Crystal  Space group  Case  Functional  Result
KRhSe2  P-3m1, trigonal  -  OFR2  volume 23 Å³ per atom
BaAuGaGe2  I-4m2, tetragonal  -  DFT-r2SCAN  plasma frequency 3.88 eV; rms Fermi velocity 7.91 ×10⁵ m/s; resistivity times mean free path 27.6 ×10⁻¹⁶ Ω m²; lowest plasma frequency 3.61 eV; highest plasma frequency 4.00 eV; resistivity times mean free path along best axis 25.9 ×10⁻¹⁶ Ω m²
PbTi(BO3)2  R-3  -  r2SCAN with independent particles and HSE06's gap, at 589 nm  birefringence at 589 nm, if that lies below the direct gap 0.076; refractive index at 589 nm, if that lies below the direct gap 2.13
AuV3O9  C2/c, monoclinic  -  DFT-r2SCAN  electron mass (at 14° from [10−1]) 1.1 m_e; electron mass (along b) 1.3 m_e; electron mass (at 9° from [101]) 3.9 m_e
K2Mo3O10 (potassium trimolybdate)  C2/c, monoclinic  neutral O vacancy (V_O), μ_O at the O-rich limit  DFT-r2SCAN  defect formation energy 3.4 eV
Y11Mg9Co4  Cmmm  -  DFT-r2SCAN  volume 25 Å³ per atom
NpCu2Ge2  I4/mmm, tetragonal  -  DFT-r2SCAN  colour CIELAB (L*) 76; colour CIELAB (a*) 0.00; colour CIELAB (b*) 2; colour CIELAB (C*) 2
CdGa4P4S  R3m  (01-120) surface, ending in S over CdGa4P4 and, on the other side, ending in CdGa4P4 over S  DFT-r2SCAN  mean surface energy 0.81 J/m²; empty surface states below conduction bottom 0.57 eV; mean tensile surface stress averaged over directions 0.4 N/m
MgBeSe2  Cm  -  DFT-r2SCAN  electron mass (along b) 0.40 m_e; electron mass (at 4° from c) 0.44 m_e; electron mass (at 4° from the normal to the bc plane) 0.51 m_e
CsLiSeO3·2H2O  Cm, monoclinic  -  DFT-r2SCAN  distance to the next valence band 0.42 eV
(001)-oriented Mg5Rh4Au surface  P4/mmm, tetragonal  top layer half a plane of Au, then Mg  DFT-r2SCAN  surface energy 1.3 J/m²
NbTi3Ge2  I4mm, tetragonal  -  DFT-HSE06  lowest optical phonon at the zone centre (negative if imaginary) 119.8 cm⁻¹
Fr2PdBr5  P4/mmm  -  r2SCAN+rVV10  field gradient Vzz (Fr) 17.0 ×10²¹ V/m²; field gradient's asymmetry (Fr) 0.12
NbVF6  P-1  -  r2SCAN+U  bulk modulus 15 GPa
Sr2Ni2ZrS5  C2/m, monoclinic  for T = 300 K  DFT-r2SCAN  cubic forces at classical thermal displacements percent of harmonic 24; four phonon percent of heat carrying phonons scattering 12; tunnelling percent of conductivity 8
Nb2Cu3  P4/nmm  -  DFT-PBEsol  energy of formation 0.1 eV per atom